Simulation summary

## tetragonal LiKSe (P4/nmm)
r2SCAN results
highest infrared-active longitudinal optical mode frequency: 388 cm^-1

## orthorhombic calcium zirconate (Pnma), zirconium vacancy, under the most favorable growth conditions for the defect
r2SCAN with HSE06 band edges results
defect formation energy at mid-gap: 2.67 eV